Simulation summary

When Na3NpO4(OH)2·2H2O (space group P21/c) is calculated with r²SCAN, the bulk modulus B is 36 GPa. When NdIrIn2 (space group Cmcm) is calculated with r²SCAN, the bulk modulus B is 96 GPa. We ran r2SCAN+rVV10 on MgPdO3 (space group R-3) and found that its bulk modulus B is 176 GPa. When LaNiAl (space group C2/m) is calculated with HSE, the bulk modulus B is 68 GPa.